Simulation summary

When Cs2Ni3Se4 in Fmmm, No. 69 (T = 300 K) is calculated with r²SCAN+rVV10, the lattice thermal conductivity κL in the a direction is 3.2 W/mK, the phonon thermal conductivity along b is 3.0 W/mK and the phonon thermal conductivity parallel to c is 0.63 W/mK. When CaHfO3 (Pnma) is measured, the formation enthalpy is -433 kcal/mol, or -3.755 eV/atom (298 K). We ran r2SCAN meta-GGA on orthorhombic CaHfO3 in Pnma, No. 62 and found that its ΔEf is -3.65 eV per atom. We ran r2SCAN meta-GGA on SrPtGa in P63/mmc, No. 194 and found that its cell volume per atom is 24.1 Å³ per atom. When Al3NPAs in P3m1 is calculated with r²SCAN+D4, the ΔEf is -0.63 eV per atom. When La8NiIr5 in I-4, No. 82 is calculated with r2SCAN meta-GGA, the ρλ product along the least favorable axis is 31.9 ×10⁻¹⁶ Ω m². We ran r²SCAN with the gap of HSE06, with independent particles on CdGaO(BO3) in Ccc2 and found that its k (film, λ = 193 nm) is 0.27 and its refractive index n of the film at 193 nm is 1.96. We ran r2SCAN meta-GGA on LaGaTeO6 in P-31c and found that its cell volume per atom is 13.4 Å³ per atom. When Zr4InGaN2 in P-6m2 is calculated with r2SCAN meta-GGA, the minimum zirconium–nitrogen bond distance d_min is 2.27 angstrom, the minimum zirconium–gallium bond distance d_min is 2.91 angstrom and the minimum zirconium–indium bond distance d_min is 3.12 angstrom.